We ran DFT (r2SCAN) on Ge5 Nb19 in Pmmm, No. 47 and found that its unit-cell volume (Z = 1) is 413.8 Å³. We ran DFT (r2SCAN) on B4 Mn1 Nb1 in Immm, No. 71 and found that its unit-cell volume is 106.8 Å³ and its number of atoms in the cell is 12. When Ti2Nb2V3Zn5 in P-6m2 is calculated with DFT-PBEsol, the unit-cell volume is 174.0 Å³ and the number of atoms in the cell is 12. When Al1 Nb6 Sb1 in Pm3̄, No. 200 is calculated with DFT (r2SCAN), the unit-cell volume is 143.6 Å³ and the number of formula units Z is 1. When Cu4 Ru3 in R3m, No. 160 is calculated with DFT-PBEsol, the unit-cell volume (hexagonal axes, Z = 3) is 262.1 Å³. We ran DFT-PBEsol on Pt1 V8 in I4/mmm, No. 139 and found that its unit-cell volume is 235.8 Å³ and its number of formula units Z is 2. We ran r2SCAN+rVV10 on Ag2 Br2 Cl1 Li1 in Cmc2₁, No. 36 and found that its unit-cell volume (Z = 4) is 627.4 Å³. We ran DFT-PBE on B2 Pu1 Ru1 in Pnma, No. 62 and found that its unit-cell volume (Z = 4) is 198.2 Å³.